I4In3Rb (Cmmm)
functional: AM05
cell volume V (16 atoms): 705.3 Å³